Q: What does DFT (r2SCAN) give for orthorhombic CrRhP in No. 62?
A: The EFG tensor eigenvalue Vzz for P is 2.18 ×10²¹ V/m² and the η of the EFG at P is 0.53.

Q: What does r²SCAN+rVV10 give for orthorhombic RbHg2Se2I in No. 63?
A: The EFG tensor eigenvalue Vzz for Rb is -2.02 ×10²¹ V/m², the η of the EFG at Rb is 0.55, the magnitude of the Rb quadrupole coupling constant is 6.52 MHz, the Rb NQR frequency ν_NQR (highest line) is 3.42 MHz, the EFG tensor eigenvalue Vzz for Se is -39.3 ×10²¹ V/m² and the η of the EFG at Se is 0.14.

Task: estimate the DFT (r2SCAN) result for tetragonal LiPaAsO in No. 129.
Answer: EFG tensor eigenvalue Vzz for Li -0.06 ×10²¹ V/m², η of the EFG at Li 0.00, magnitude of the Li quadrupole coupling constant 0.060 MHz, Li NQR frequency ν_NQR (highest line) 0.030 MHz, EFG tensor eigenvalue Vzz for As 1.20 ×10²¹ V/m² and η of the EFG at As 0.00

Task: estimate the DFT (r2SCAN) result for Rb4GeO4 in P21/c.
Answer: EFG tensor eigenvalue Vzz for Ge 1.53 ×10²¹ V/m², η of the EFG at Ge 0.60, magnitude of the Ge quadrupole coupling constant 7.27 MHz and Ge NQR frequency ν_NQR (highest line) 1.18 MHz

Q: What does DFT (r2SCAN) give for trigonal Mg2SnF6 in No. 162?
A: The EFG tensor eigenvalue Vzz for Mg is 0.40 ×10²¹ V/m², the η of the EFG at Mg is 0.00, the magnitude of the Mg quadrupole coupling constant is 1.94 MHz, the Mg NQR frequency ν_NQR (highest line) is 0.581 MHz, the EFG tensor eigenvalue Vzz for Sn is -2.05 ×10²¹ V/m² and the η of the EFG at Sn is 0.00.

Task: estimate the r²SCAN+rVV10 result for monoclinic K2CaNpSe4 in No. 10.
Answer: EFG tensor eigenvalue Vzz for Ca 0.78 ×10²¹ V/m², η of the EFG at Ca 0.21, magnitude of the Ca quadrupole coupling constant 0.767 MHz and Ca NQR frequency ν_NQR (highest line) 0.164 MHz

Q: What does DFT (r2SCAN) give for CrCoIr6 in P-6m2?
A: The EFG tensor eigenvalue Vzz for Cr is -0.43 ×10²¹ V/m², the η of the EFG at Cr is 0.00, the magnitude of the Cr quadrupole coupling constant is 1.57 MHz, the Cr NQR frequency ν_NQR (highest line) is 0.783 MHz, the EFG tensor eigenvalue Vzz for Co is -0.19 ×10²¹ V/m² and the η of the EFG at Co is 0.00.

Task: estimate the DFT (r2SCAN) result for tetragonal SrRhN in No. 131.
Answer: EFG tensor eigenvalue Vzz for Sr -4.20 ×10²¹ V/m², η of the EFG at Sr 0.00, magnitude of the Sr quadrupole coupling constant 30.9 MHz, Sr NQR frequency ν_NQR (highest line) 5.16 MHz, EFG tensor eigenvalue Vzz for Rh -14.3 ×10²¹ V/m² and η of the EFG at Rh 0.02